Simulation summary

HSE gives CeYSe3 in Cmcm a calculated band gap of 1.10 eV.